DFT results

Formula, Space group, Case, Theory, Remark, net magnetic moment μ [μB/atom]
WCo2Pt, I4/mmm, at 5 GPa, DFT-LDA, -, 0.00
BiSc₃Te₆, Fdd2, -, r2SCAN+rVV10, -, 0.00
RuBe₂, P6₃/mmc, -, r²SCAN, the magnetic order is undecided, 0.11
Ti₂Ni₈IrPtAl₄, P4/mmm, -, r²SCAN, -, 0.00